First-principles data

La2Pt4Al3Si (space group P-4m2), neutral La-on-Al antisite (5-fold site), 30-atom cell by r2SCAN => mean outward shift of the defect site's first shell of neighbours 0.248 Å, largest shift of a host atom 0.321 Å
MoMnGaN (space group P-3m1), neutral Mo-on-Mn antisite, 32-atom cell by PBEsol => mean outward shift of the defect site's first shell of neighbours 0.098 Å, largest shift of a host atom 0.105 Å
ZrTiMoCu (space group F-43m), neutral Cu-on-Zr antisite, 32-atom cell by r2SCAN => mean outward shift of the defect site's first shell of neighbours -0.089 Å, largest shift of a host atom 0.103 Å
Ba1 Br1 Cl1 (space group Pnma), neutral vacancy on the Ba sublattice (V_Ba), 24-atom cell by HSE06 => mean outward shift of the defect site's first shell of neighbours -0.032 Å, largest shift of a host atom 2.437 Å
ordered Na0.5Li0.5TaS2 (space group P-3m1), neutral Li-on-Na antisite defect (Li_Na), 72-atom cell by r2SCAN => mean outward shift of the defect site's first shell of neighbours -0.036 Å, largest shift of a host atom 0.037 Å
Al6 Ga1 Sb7 (space group R3m), neutral vacancy on the Sb sublattice (V_Sb) (site 2 of 7), 42-atom cell by r2SCAN (remark: doubtful) => mean outward shift of the defect site's first shell of neighbours -0.345 Å, largest shift of a host atom 0.631 Å
Cu3 O4 Y1 (space group Pm-3n), neutral vacancy on the Y sublattice (V_Y), 32-atom cell by r2SCAN => mean outward shift of the defect site's first shell of neighbours 0.118 Å, largest shift of a host atom 0.118 Å
CsHF (space group C2/m), neutral H vacancy, 24-atom cell by PBEsol => mean outward shift of the defect site's first shell of neighbours -0.371 Å, largest shift of a host atom 1.592 Å
ordered Sn0.3125Ge0.125Si0.5625 (space group P1), neutral vacancy on the Si sublattice (V_Si) (site 6 of 9), 32-atom cell by r2SCAN => mean outward shift of the defect site's first shell of neighbours -0.223 Å, largest shift of a host atom 0.731 Å
Nb2Pd9Bi (space group P4/mmm), neutral Pd vacancy (site 1 of 4), 24-atom cell by r2SCAN => mean outward shift of the defect site's first shell of neighbours -0.006 Å, largest shift of a host atom 0.022 Å
Ba1 Ge3 Se4 (space group Pm), neutral vacancy on the Se sublattice (V_Se) (site 4 of 4), 32-atom cell by HSE06 => mean outward shift of the defect site's first shell of neighbours -0.379 Å, largest shift of a host atom 0.593 Å
O4 Sc1 V1 Zn1 (space group Imma), neutral vacancy on the Sc sublattice (v_Sc), 28-atom cell by r2SCAN => mean outward shift of the defect site's first shell of neighbours 0.163 Å, largest shift of a host atom 0.218 Å
rhombohedral NdAl3B4O12, neutral vacancy on the Al sublattice (V_Al), 40-atom cell by PBEsol => mean outward shift of the defect site's first shell of neighbours 0.195 Å, largest shift of a host atom 0.278 Å
Pd5 Si2 Y2 (space group P4/mmm), neutral vacancy on the Y sublattice (V_Y) (12-fold site), 36-atom cell by r2SCAN => mean outward shift of the defect site's first shell of neighbours -0.051 Å, largest shift of a host atom 0.056 Å
ZrTi4NbN6 (space group P3m1), neutral N vacancy (site 4 of 6), 48-atom cell by r2SCAN => mean outward shift of the defect site's first shell of neighbours 0.070 Å
S1 Se1 W1 (space group Pnnm), neutral Se-on-W antisite defect (Se_W), 24-atom cell by r2SCAN+D3(BJ) => mean outward shift of the defect site's first shell of neighbours 0.081 Å, largest shift of a host atom 0.165 Å
Nb1 Ru6 Ta2 Ti3 (space group P4mm), neutral vacancy on the Ti sublattice (V_Ti) (site 1 of 3), 24-atom cell by r2SCAN => mean outward shift of the defect site's first shell of neighbours 0.008 Å, largest shift of a host atom 0.080 Å
Au1 Cu2 Ni6 Sn3 (space group I4/mmm), neutral Sn-on-Cu antisite defect (Sn_Cu), 24-atom cell by r2SCAN => mean outward shift of the defect site's first shell of neighbours 0.035 Å, largest shift of a host atom 0.132 Å
In2 Ru1 Y6 (space group P-62m), neutral In-on-Y antisite defect (In_Y) (13-fold site), 54-atom cell by r2SCAN => mean outward shift of the defect site's first shell of neighbours -0.063 Å, largest shift of a host atom 0.508 Å
Cd3 Pb3 S5 Se1 (space group P1), neutral vacancy on the S sublattice (V_S) (site 4 of 5), 24-atom cell by r2SCAN => mean outward shift of the defect site's first shell of neighbours -0.112 Å, largest shift of a host atom 1.083 Å
Mg1 Ni1 O3 (space group R-3), neutral Mg-on-Ni antisite defect (Mg_Ni), 40-atom cell by PBEsol => mean outward shift of the defect site's first shell of neighbours 0.138 Å, largest shift of a host atom 0.168 Å